| formula | symmetry | functional | remark | result |
|---|---|---|---|---|
| Sn$_3$Pt$_2$NiSc$_3$ | P$\bar{6}$2m, #189 | r²SCAN | - | unsigned quadrupole coupling constant (QCC) of Ni 11.9 MHz; highest-frequency Ni NQR line 5.94 MHz; V$_{zz}$(Sn) -6.58 ×10²¹ V/m²; tin electric field gradient (EFG) asymmetry parameter 0.69 |
| CoPdP | P4/nmm | r²SCAN + SOC | The undoped crystal's own electrons and holes change the coefficient by 10 μV/K or more up to 10²¹ per cm³ at 300 K, up to 10²¹ at 600 K and up to 10²¹ at 900 K, and the second set's often at heavier doping and lower temperature too. Those values, of which some even have their sign reversed, hang on the overlap, and on giving electrons and holes the same relaxation time. r2SCAN can close a real gap. HSE06 gives these bands no gap | Seebeck coefficient S of the undoped material at 300 K -29 uV/K; Seebeck coefficient S of the undoped material at 600 K -37 uV/K; Seebeck coefficient S of the undoped material at 900 K -32 uV/K |